Simulation summary

MgZnTeSe in R3m by HSE06 hybrid DFT → theoretical band gap Eg 2.5 eV
Ga₃PAs₂(010) in Imm2, 6.0 Å thin film by HSE06@PBE → theoretical band gap Eg 1.0 eV
BaI₄ in Cm by r²SCAN+rVV10 → theoretical band gap Eg 2.0 eV
AgSiP in R3m by r²SCAN+rVV10 → theoretical band gap Eg 1.0 eV
cubic BAs in F-43m by PBE0@PBE → theoretical band gap Eg 2.4 eV; vs expt.: band gap = 1.82 eV (zincblende)
NaCrO₂ in P6₃mc by DFT (PBE) → theoretical band gap Eg 1.9 eV
GeO₂ in P6₃mc by HSE06 hybrid DFT → theoretical band gap Eg 5.8 eV; vs expt.: GeO2 (rutile, P42/mnm): optical gap = 5.35 eV (direct-allowed transition)
Na₂SO₄ in C2 by r2SCAN meta-GGA → theoretical band gap Eg 5.5 eV